Simulation summary

Within r²SCAN, tetragonal MgZnGeO₄ in No. 91 is found to have a largest linear electro-optic coefficient of 0.00 pm/V, a largest product of the cubed refractive index and the Pockels coefficient of 0.03 pm/V and a max. EO figure of merit n³r/ε_r (ε_r parallel to the field) of 0.00 pm/V. Within r²SCAN, triclinic La₂Si₂O₇ in No. 1 is found to have a largest linear electro-optic coefficient of 1.51 pm/V, a largest product of the cubed refractive index and the Pockels coefficient of 9.79 pm/V and a max. EO figure of merit n³r/ε_r (ε_r parallel to the field) of 0.73 pm/V. rhombohedral Mg₂InVO₆ in No. 146 was studied in r²SCAN, where its largest linear electro-optic coefficient equals 13.4 pm/V, its largest product of the cubed refractive index and the Pockels coefficient equals 145 pm/V and its max. EO figure of merit n³r/ε_r (ε_r parallel to the field) equals 7.18 pm/V. Within r2SCAN and r2SCAN+rVV10, rhombohedral Ga₇Te₁₀ in No. 155 is found to have a largest linear electro-optic coefficient of 1.96 pm/V, a largest product of the cubed refractive index and the Pockels coefficient of 51.2 pm/V and a max. EO figure of merit n³r/ε_r (ε_r parallel to the field) of 4.60 pm/V. Within r²SCAN, rhombohedral KSn₄(PO₄)₃ in No. 161 is found to have a largest linear electro-optic coefficient of 1.49 pm/V, a largest product of the cubed refractive index and the Pockels coefficient of 8.92 pm/V and a max. EO figure of merit n³r/ε_r (ε_r parallel to the field) of 1.28 pm/V. Within r2SCAN and r2SCAN+rVV10, In4SiS4 in Cc is found to have a largest linear electro-optic coefficient of 11.3 pm/V, a largest product of the cubed refractive index and the Pockels coefficient of 400 pm/V and a max. EO figure of merit n³r/ε_r (ε_r parallel to the field) of 12.7 pm/V. cubic Cd₃BeTe₄ in No. 215 was studied in r2SCAN and r2SCAN+rVV10, where its largest linear electro-optic coefficient equals 4.52 pm/V, its largest product of the cubed refractive index and the Pockels coefficient equals 91.3 pm/V, its max. EO figure of merit n³r/ε_r (ε_r parallel to the field) equals 8.91 pm/V and its n equals 2.723. monoclinic Cd₂ZnTe₃ in No. 9 was studied in r2SCAN and r2SCAN+rVV10, where its largest linear electro-optic coefficient equals 5.66 pm/V, its largest product of the cubed refractive index and the Pockels coefficient equals 120 pm/V and its max. EO figure of merit n³r/ε_r (ε_r parallel to the field) equals 11.4 pm/V. Within r2SCAN and r2SCAN+rVV10, MoS2 in P-6m2 is found to have a largest linear electro-optic coefficient of 0.09 pm/V, a largest product of the cubed refractive index and the Pockels coefficient of 4.51 pm/V and a max. EO figure of merit n³r/ε_r (ε_r parallel to the field) of 0.36 pm/V. Within r²SCAN, monoclinic SiPN₃ in No. 4 is found to have a largest linear electro-optic coefficient of 1.00 pm/V, a largest product of the cubed refractive index and the Pockels coefficient of 7.66 pm/V and a max. EO figure of merit n³r/ε_r (ε_r parallel to the field) of 0.97 pm/V. Ag2BeSiTe4 in I-4 was studied in r2SCAN and r2SCAN+rVV10, where its largest linear electro-optic coefficient equals 5.57 pm/V, its largest product of the cubed refractive index and the Pockels coefficient equals 152 pm/V and its max. EO figure of merit n³r/ε_r (ε_r parallel to the field) equals 14.3 pm/V. orthorhombic K₂AgBi in No. 63 was studied in r2SCAN+rVV10, where its largest linear electro-optic coefficient equals 0.00 pm/V, its largest product of the cubed refractive index and the Pockels coefficient equals 0.00 pm/V and its max. EO figure of merit n³r/ε_r (ε_r parallel to the field) equals 0.00 pm/V.